Calculated properties

monoclinic C8H20Cl4N2Pb (P2_1/c) was studied in r²SCAN+rVV10 shifted to the HSE06 gap, where its optical absorption edge at 1 μm⁻¹ (direct transitions only) equals 3.89 eV, its theoretical absorption onset relative to the band gap equals 0.00 eV, its optical absorption edge at 10 μm⁻¹ (direct transitions only) equals 4.69 eV, its optical absorption coefficient for vertical transitions at a wavelength of 589 nm equals 0.00 per μm and its η_max of an ideal 0.5 μm thick solar cell (direct transitions only) equals 0.1 %.

Within HSE06 with r²SCAN's spin-orbit shift, a Bi2Te2Se/In2Se3-tet van der Waals heterostructure is found to have a theoretical band gap of In2Se3-tet of 1.50 eV.

Within r²SCAN+U, orthorhombic Cu2CrF6 (Pnnm) is found to have a Drude plasma energy ħΩ_p of 0.25 eV, a Fermi velocity vF (rms) of 0.37 ×10⁵ m/s, a ρλ of 325 ×10⁻¹⁶ Ω m², a minimum plasma energy ħω_p of 0.14 eV, a maximum plasma energy ħω_p of 0.35 eV and a product of bulk resistivity and mean free path (ρ0λ) along the optimal axis of 189 ×10⁻¹⁶ Ω m².

Within r²SCAN+rVV10, Ti0.37Si0.33Nb0.3O2.15 glass (remark: a learned potential made the glass) is found to have a harmonic specific heat at 500 K of 0.746 J g⁻¹ K⁻¹ and a harmonic specific heat at 600 K of 0.781 J g⁻¹ K⁻¹.

TlPu2F8 (C2/m) was studied in r²SCAN+U, where its magnitude of the spin contribution to the plutonium magnetic moment in the presence of SOC equals 3.87 Bohr magnetons and its total spin magnetization with SOC equals 8.68 μB per formula unit.

Within r2SCAN meta-GGA, tetragonal PdPt9Ga2 (P4/mmm) is found to have a modulus of rigidity (G) of 59.3 GPa, an E-modulus of 164 GPa, a Poisson ratio (ν) of 0.39, a crystal density of 18.4 g/cm³, a bulk modulus of 243 GPa and a universal anisotropy of 0.34.

Within r2SCAN meta-GGA, rhombohedral Sc4RhPdGa2 (R-3m) is found to have a K0 of 109 GPa.

Within r2SCAN meta-GGA, monoclinic Zr4CS (C2/m) is found to have an ε″ (interband, 0.5 eV) of 44, an ε″ (interband, 0.75 eV) of 34, an ε″ (interband, 1 eV) of 27, an ε″ (interband, 1.25 eV) of 26, an ε″ (interband, 1.5 eV) of 24 and an ε″ (interband, 2 eV) of 18.

monoclinic CrFeSb4 (P2/m) was studied in r2SCAN meta-GGA, where its per-atom electron population of the occupied Sb(5p) states equals 3.4 and its Sb 5p-band center vs. EF (occupied states) equals -2.95 eV.

rhombohedral Ba8Pt3As (R-3m) was studied in r²SCAN+rVV10, where its stiffness matrix element C11 equals 32.4 GPa, its stiffness matrix element C12 equals 14.3 GPa, its stiffness matrix element C13 equals 8.9 GPa, its stiffness matrix element C33 equals 18.5 GPa, its stiffness matrix element C44 equals 3.7 GPa and its stiffness matrix element C14 equals 1.4 GPa.

orthorhombic CaAg2F4 (Cmmm) was studied in r2SCAN meta-GGA, where its main component Vzz of the EFG tensor at Ag equals 2.52 ×10²¹ V/m², its quadrupole asymmetry parameter for silver equals 0.21, its main component Vzz of the EFG tensor at Ca equals 2.87 ×10²¹ V/m², its quadrupole asymmetry parameter for calcium equals 0.70, its magnitude of e²qQ/h at the Ca site equals 2.83 MHz and its maximum calcium nuclear quadrupole resonance (NQR) frequency equals 0.575 MHz.

Within r2SCAN meta-GGA, the (01-15) surface plane of rhombohedral La2Pd3Si (R-3m) is found to have a surface formation energy of 0.98 J m-2.

tetragonal PdCuGa2 (P4/mmm) was studied in HSE06 hybrid DFT, where its theoretical band gap Eg equals 0.00 eV.

scheelite-type NdAsO4 was studied in r2SCAN meta-GGA, where its per-atom electron population of the occupied Nd(5d) states equals 1.1, its Nd 5d-band center vs. VBM (occupied states) equals -2.87 eV, its per-atom electron population of the occupied As(4s) states equals 0.6, its As 4s-band center vs. VBM (occupied states) equals -8.02 eV, its per-atom electron population of the occupied As(4p) states equals 1.2 and its As 4p-band center vs. VBM (occupied states) equals -4.52 eV.

rhombohedral Al5N3PSb (R3m) (at the lattice parameters of Al5N3PAs) was studied in r2SCAN meta-GGA, where its D(E) averaged from about 0.2 eV below to about 0.2 eV above EF equals 0.158 states/eV per atom.

Within r²SCAN+rVV10, tetragonal Ba4Zn3Bi8 (P-4m2) is found to have an enthalpy of formation of -0.60 eV/atom.